r2SCAN run on SnP2O7 (P21/c) finished: single-crystal elastic constant C11 = 88.4 GPa, single-crystal elastic constant C12 = -1.7 GPa, single-crystal elastic constant C13 = 22.5 GPa, single-crystal elastic constant C22 = 91.1 GPa, single-crystal elastic constant C23 = 56.4 GPa, single-crystal elastic constant C33 = 89.0 GPa